First-principles data

* beta-tritin tetranitride: MACE-MPA-0 (machine-learned potential) unit cell volume 239.0 Å³, number of atoms in the cell 14
* WSTe in Cm: optPBE-vdW unit cell volume (12 atoms) 273.5 Å³, volume per atom 22.79 Å³
* K2NiO2 in I4/mmm: DFT (PBE) unit cell volume 206.7 Å³, number of atoms in the cell 10
* GeHf2SiSb2 in P-4m2: PET-OMat-S (machine-learned potential) unit cell volume 122.9 Å³, number of formula units Z 1, volume per atom 20.48 Å³
* ErTa in P-6m2: PET-OMat-S (machine-learned potential) unit cell volume (2 atoms) 45.29 Å³
* ordered Mg0.5Cd0.5Se in R3m: optPBE-vdW unit cell volume (hexagonal axes) 684.6 Å³, number of atoms in the cell 24
* Y2AuZn in Pm: MACE-MPA-0 (machine-learned potential) (remark: doubtful) unit cell volume 96.31 Å³, number of formula units Z 1
* Y2NBi in P4/nmm: PET-MAD-S 1.6 (machine-learned potential) unit cell volume (Z = 2) 186.1 Å³